Computed values

| Crystal | Case | Method | Eg (PBEsol+U+V) [eV] |
|---|---|---|---|
| triclinic NiV₂O₆ | element: Ni | PBEsol+U+V (U and V by linear response) | 3.11 |